Simulation summary

Formula & Space group & Theory & Result \\
\hline
Hg2Mg3S2Te3 & Imm2 & r2SCAN & cell volume V (20 atoms) 594.4 Å³ \\
KY$_2$CuS$_4$ & Cmcm, no. 63 & HSE06 & cell volume V (32 atoms) 731.5 Å³ \\
monoclinic CaC$_2$-III & - & r²SCAN+rVV10 & cell volume V (Z = 4) 191.5 Å³ \\
Mo$_4$GaAlC$_2$ & P-6m2, no. 187 & MACE-MPA-0 (machine-learned potential) & cell volume V (8 atoms) 106.1 Å³ \\
rutile TiO$_2$ & - & SevenNet-l3i5 (machine-learned potential) & cell volume V 64.21 Å³; number of atoms in the cell 6 \\
Cd$_3$SbCl$_3$ & Pm, no. 6 & r2SCAN & cell volume V 236.6 Å³; number of formula units Z 1; volume per atom 33.80 Å³ \\
tetragonal Cr$_5$Si$_3$ & - & PBE0 & cell volume V 432.6 Å³; number of atoms in the cell 32; volume per atom 13.52 Å³ \\
Ag$_2$InAlTe$_2$Se$_2$ & P1, no. 1 & r2SCAN & cell volume V 233.9 Å³; number of formula units Z 1 \\
MoWN$_2$ & P-6m2, no. 187 & PBE & cell volume V 41.19 Å³; number of formula units Z 1 \\
Ba$_3$O & Cmme, no. 67 & HSE06 & cell volume V 897.3 Å³; number of formula units Z 4; volume per atom 56.08 Å³ \\
BiTiO$_3$ & Pnma, no. 62 & r²SCAN+U+rVV10 & cell volume V 247.4 Å³; number of formula units Z 4; volume per atom 12.37 Å³ \\
SrZrSO6 & P312 & MACE-MPA-0 (machine-learned potential) & cell volume V 121.6 Å³; number of atoms in the cell 9; volume per atom 13.51 Å³ \\
Pb$_3$ZrTi$_2$O$_9$ & Pm, no. 6 & MACE-MPA-0 (machine-learned potential) & cell volume V (15 atoms) 221.9 Å³ \\
Sc$_4$SiTe$_3$ & R-3m, no. 166 & r²SCAN+rVV10 & cell volume V (hexagonal axes, Z = 3) 577.9 Å³ \\
Zr$_2$Ni$_7$ & C2/m, no. 12 & r2SCAN & cell volume V (Z = 2) 227.3 Å³; volume per atom 12.63 Å³ \\
CsCo$_2$F$_7$ & Pbam, no. 55 & r2SCAN & cell volume V 301.4 Å³; number of atoms in the cell 20 \\